C4Sc5Ta (20-1) in C2/m, top layer Sc, then Sc and 2 C by r2SCAN meta-GGA => work function Φ 3.50 eV
magnetite (Fe3O4) in Fd-3m, (110) surface, ending in FeO2 over Fe2O2 by r2SCAN meta-GGA => work function Φ 5.25 eV [observed: Fe3O4 (magnetite, Fd-3m): work function 5.2 eV (approximate value)]